Crystal  Symmetry  Case  Theory  Remark  Result
tetragonal GeSi₃  I4̄2d, No. 122  uniaxially strained by +1.5% along [100]  GFN1-xTB (tight binding)  -  lowest optical phonon at the zone centre (negative if imaginary) 94.82 cm⁻¹
monoclinic Ca₈Rh₂Zn  Cm, No. 8  -  DFT-r2SCAN  -  nearest neighbours (Ca–Rh) 2.90 Å; nearest neighbours (Ca–Zn) 3.18 Å
monoclinic CuIr₂La₄  C2/m, No. 12  -  DFT-r2SCAN  -  unscreened plasma energy of free electrons 2.75 eV; least unscreened plasma energy over polarisations 2.51 eV; lowest plasmon 11.34 eV; plasmonic quality −ε1/ε2 at 633 nm 0.12; sunlight absorbed by an opaque piece 46 %; daylight through a 10 nm film 37 %
monoclinic BaBi₂CuPt  P2₁/m, No. 11  -  r2SCAN+rVV10  -  reflectance (450 nm) 44 %; reflectance (550 nm) 43 %; reflectance (633 nm) 41 %; reflectance (650 nm) 41 %
orthorhombic IrRe₇  Pmma, No. 51  -  DFT-r2SCAN  -  depth of absorption at 30.4 nm by TDDFT 31.9 nm; depth of absorption at 58.4 nm by TDDFT 3.9 nm; reflectance at 30.4 nm by TDDFT 0.38 %; reflectance at 58.4 nm by TDDFT 48.4 %
tetragonal La₅Te₄Zn  I4/m, No. 87  -  r2SCAN+rVV10  -  permittivity at 633 nm (ε1) -0.77; permittivity at 633 nm (ε2) 5.4
orthorhombic Co₂Ga₈Ni  Cmmm, No. 65  -  DFT-r2SCAN  -  permittivity at 633 nm (ε1) 0.65; permittivity at 633 nm (ε2) 15
MgAl2O4 spinel  Fd-3m  -  DFT-HSE06  -  calculated band gap 7.2 eV
LaSF  P63/mmc  -  DFT-r2SCAN  -  electrons per atom (filled shells, F 2p) 5.5; band centre from the valence band top (filled shells, F 2p) -3.92 eV
monoclinic BaPd₂Sr₃  C2/m, No. 12  -  r2SCAN+rVV10  -  exfoliation energy 48.9 meV/Å²; exfoliation energy 238 meV/atom; layer states at Fermi level 0.72 per eV per atom; layer work function 2.83 eV; layer thickness between outermost nuclei 4.98 Å
tetragonal Ga₂SSi  I4̄2d, No. 122  uniaxially strained by +1% along [100]  DFT-PBEsol  without LO-TO splitting  highest zone-center phonon frequency 400 cm-1
Rb2CoPu3O12  P-1  -  r2SCAN+U  -  energy above hull 72 meV/atom; density 6.72 g/cm³
monoclinic Bi₈I₃Pt₅  C2/m, No. 12  -  r2SCAN+rVV10  metallic, and in good metals electrons carry most of the heat  bulk over shear modulus 2.77; longitudinal sound speed 2.59 km/s; transverse sound speed 1.28 km/s; mean sound speed 1.44 km/s; Debye temperature 140 K; minimum lattice thermal conductivity 0.31 W/(m K)
tetragonal InMgPd₂  P4/mmm, No. 123  -  DFT-r2SCAN  -  reflectance (450 nm) 38 %; reflectance (550 nm) 53 %; reflectance (633 nm) 70 %; reflectance (650 nm) 73 %
tetragonal SSe₂TeZn₄  I4̄2m, No. 121  -  DFT-r2SCAN  -  rms displacement at 298 K (S, c) 0.093 Å; rms displacement at 298 K (S, perpendicular to c) 0.095 Å
monoclinic BPd₆  C2/c, No. 15  -  DFT-r2SCAN  -  unscreened plasma energy of free electrons 5.28 eV; least unscreened plasma energy over polarisations 5.08 eV; lowest plasmon 23.65 eV; plasmonic quality −ε1/ε2 at 633 nm 0.44; sunlight absorbed by an opaque piece 34 %; daylight through a 10 nm film 26 %